First-principles data

Within PBEsol, Ba2SrFeSe6 (I4/m) is found to have a calculated band gap of 0.0 eV.

Within r²SCAN with HSE06 band edges, a vacancy on the oxygen sublattice in rhombohedral Ba$_3$Sc$_4$O$_9$ (R$\bar{3}$m) (18h site at (0.16, 0.84, 0.78), under the most favorable growth conditions for the defect) (remark: further charges may be stable) is found to have a formation energy with Fermi level at valence band top (charge +2) of -6.34 eV, a formation energy with Fermi level at valence band top (charge +1) of -3.08 eV and a formation energy with Fermi level at valence band top (charge 0) of 0.78 eV.

tetragonal RaFeBr$_4$ (I4$_1$22) was studied in r²SCAN+U+rVV10, where its net magnetic moment equals 0.0 μB/atom.

Within EAM (force field), tetragonal TiAg$_8$ (I4/mmm) is found to have a bulk modulus of 95 GPa.

WSe$_2$ monolayer in contact with Tl(0001) was studied in r²SCAN+rVV10, where its unrelaxed work of separation equals 0.428 J/m², its spacing equals 3.27 Å, its work function of the contact equals 3.56 eV and its change of vacuum level on adding the sheet equals 0.339 eV.

Within HSE06, a neutral niobium-on-tantalum antisite defect (14-fold site) in tetragonal ordered Ta$_{1.5}$Nb$_{0.5}$Mo (P4/mmm) (24-atom cell, μ$_i$ = μ$_i$(pure element)) (remark: doubtful: it includes the strain energy of another functional's geometry) is found to have a formation energy of 0.1 eV.

Within r²SCANh, trigonal yttrium titanium tantalum oxide (P3) is found to have a volume of 12 Å³/atom.

Within HSE06, 12R-PbI2 (R-3m) is found to have a calculated least direct gap of 2.94 eV, a calculated band gap with spin-orbit coupling of 2.06 eV and a calculated least direct gap with spin-orbit coupling of 2.06 eV. Experimentally, PbI2 (2H, P-3m1) has a band gap of 2.55 eV (single crystal, 4.5 K, extrapolated from n = 2, 3 exciton lines, E perpendicular to c, exciton series limit). Experimentally, PbI2 (P-3m1) has a band gap of 2.32 eV (298 K, direct).

Within r²SCAN+rVV10, ZrS2 (R-3m) is found to have an elastic constant (C11) of 139 GPa, an elastic constant (C12) of 28.7 GPa, an elastic constant (C13) of 9.9 GPa, an elastic constant (C33) of 32.5 GPa, an elastic constant (C44) of 4.1 GPa and an elastic constant (C14) of -1.2 GPa.

Within r²SCAN+D3(BJ), tetragonal lutetium orthoniobate (P4/nbm) is found to have a static dielectric constant of 22. Measurements on LuNbO4 (C2/c) find a static permittivity of 17.4 (ceramic, microwave frequency (GHz)).

Within r²SCAN+SOC, holes in the valence band of double perovskite Ba$_2$MgMoO$_6$ is found to have a Seebeck coefficient at 600 K (doping 1e+18 per cm³) of 827 μV/K, a Seebeck coefficient at 600 K (doping 1e+19 per cm³) of 629 μV/K, a Seebeck coefficient at 600 K (doping 1e+20 per cm³) of 430 μV/K and a Seebeck coefficient at 600 K (doping 1e+21 per cm³) of 234 μV/K.

Within r2SCAN, tetragonal SrMgAuSn$_2$ (I$\bar{4}$m2) is found to have a formation energy of -0.6 eV/atom.